Computed values

With r²SCAN, we obtain for melt-quenched amorphous TaAlHfOx (Ta:Al:Hf = 55:30:15) (remark: a learned potential made the glass) a static dielectric constant of 15.887.
Calculations on melt-quenched amorphous TaYSiOx (Ta:Y:Si = 61:21:18) with r²SCAN (remark: a learned potential made the glass) yield a static dielectric constant of 13.018.
Calculations on melt-quenched amorphous GeLaNbPbOx (Ge:La:Nb:Pb = 28:26:26:20) with r²SCAN (remark: a learned potential made the glass) yield a static dielectric constant of 19.240.
Calculations on melt-quenched amorphous SiAlBPOx (Si:Al:B:P = 44:27:21:8) with r²SCAN (remark: a learned potential made the glass) yield a static dielectric constant of 4.670.
Calculations on melt-quenched amorphous SiYBOx (Si:Y:B = 40:32:28) with r²SCAN (remark: a learned potential made the glass) yield a static dielectric constant of 7.902.
With r²SCAN, we obtain for melt-quenched amorphous As–Sb–Se (11 at.% As, 50 at.% Sb and 39 at.% Se) (remark: a learned potential made the glass) a static dielectric constant of 40.5.
Calculations on melt-quenched amorphous ZnSiGaOx (Zn:Si:Ga = 66:22:12) with r²SCAN (remark: a learned potential made the glass) yield a static dielectric constant of 9.555.
Calculations on melt-quenched amorphous InZnSiAlOx (In:Zn:Si:Al = 50:30:13:7) with r²SCAN (remark: a learned potential made the glass) yield a static dielectric constant of 13.525.
With r²SCAN, we obtain for melt-quenched amorphous AlLaZrOx (Al:La:Zr = 61:28:11) (remark: a learned potential made the glass) a static dielectric constant of 14.357.
With r²SCAN, we obtain for melt-quenched amorphous tantalum silicon oxide (Si/(Ta+Si) = 0.05) (remark: a learned potential made the glass) a static dielectric constant of 16.5.
With r²SCAN, we obtain for melt-quenched amorphous Si-Zr-O-N (cation ratio Si:Zr = 92:8, N/(N+O) = 0.84) (remark: a learned potential made the glass) a static dielectric constant of 8.748.
With r²SCAN, we obtain for melt-quenched amorphous ZrTiLaOx (Zr:Ti:La = 65:21:14) (remark: a learned potential made the glass) a static dielectric constant of 25.9.
Calculations on melt-quenched amorphous Zn-Sn-O (cation ratio Zn:Sn = 53:47) with r²SCAN (remark: a learned potential made the glass) yield a static dielectric constant of 14.129.
Calculations on melt-quenched amorphous TaGePbTiOx (Ta:Ge:Pb:Ti = 70:16:9:5) with r²SCAN (remark: a learned potential made the glass) yield a static dielectric constant of 19.794.
Calculations on melt-quenched amorphous hafnium titanium silicon oxide (Hf0.5Ti0.26Si0.24O2) with r²SCAN (remark: a learned potential made the glass) yield a static dielectric constant of 15.830.
Calculations on amorphous Ge33S47Se20 with r²SCAN (remark: a learned potential made the glass) yield a static dielectric constant of 6.338.
With r²SCAN, we obtain for melt-quenched amorphous AlSiCaOx (Al:Si:Ca = 71:15:14) (remark: a learned potential made the glass) a static dielectric constant of 8.20.
Calculations on melt-quenched amorphous Si-Al-O-N (cation ratio Si:Al = 74:26, N/(N+O) = 0.68) with r²SCAN (remark: a learned potential made the glass) yield a static dielectric constant of 8.033.
Calculations on melt-quenched amorphous zirconium tantalum niobium oxide (Ta/(Zr+Ta+Nb) = 0.13, Nb/(Zr+Ta+Nb) = 0.11) with r²SCAN (remark: a learned potential made the glass) yield a static dielectric constant of 21.950.
With r²SCAN, we obtain for melt-quenched amorphous Ge–As–Se (5 at.% Ge, 11 at.% As and 84 at.% Se) (remark: a learned potential made the glass) a static dielectric constant of 9.946.
With r²SCAN, we obtain for melt-quenched amorphous AlYHfZrOx (Al:Y:Hf:Zr = 49:24:18:9) (remark: a learned potential made the glass) a static dielectric constant of 14.506.
Calculations on melt-quenched amorphous HfAlOx (Hf:Al = 55:45) with r²SCAN (remark: a learned potential made the glass) yield a static dielectric constant of 15.172.
Calculations on amorphous Si59B21P13Ge7 oxide with r²SCAN (remark: a learned potential made the glass) yield a static dielectric constant of 4.12.
With r²SCAN+rVV10, we obtain for melt-quenched amorphous Ge–Te–Se (16 at.% Ge, 34 at.% Te and 50 at.% Se) (remark: a learned potential made the glass) a static dielectric constant of 18.1.